Calculated properties

| Formula | Space group | Functional | Result |
|---|---|---|---|
| AgAuSc₂O₄ | P-6m2 | HSE06 | unit cell volume 110.7 Å³; number of atoms in the cell 8 |
| TaN | P63/mmc | r2SCAN | unit cell volume 42.38 Å³; number of formula units Z 2 |
| SiGe₃ | R-3m | r2SCAN | unit cell volume (hexagonal axes) 529.7 Å³; number of formula units Z 6 |
| SnHg₃ZnTe₅ | R3m | r2SCAN | unit cell volume (hexagonal axes) 1078 Å³; number of atoms in the cell 30 |
| MnP-type rhodium monoarsenide | - | r2SCAN | unit cell volume 124.9 Å³; number of formula units Z 4; volume per atom 15.61 Å³ |
| titanium | R-3m | r2SCAN | unit cell volume (hexagonal axes) 156.3 Å³; number of atoms in the cell 9 |
| Zn2SSe | P-4m2 | PBEsol | unit cell volume 82.75 Å³; number of formula units Z 1; volume per atom 20.69 Å³ |
| BaCaSnAs₂ | Cmc2₁ | r2SCAN | unit cell volume (20 atoms) 610.6 Å³ |